Within r²SCAN, Co4TaYB4 (space group P4/mmm) is found to have an atomic volume of 11 Å³/atom.
Within PET-OMat-S (machine-learned potential), Zn2Cu2RbAs3 (space group P-4m2) is found to have an atomic volume of 21 Å³/atom.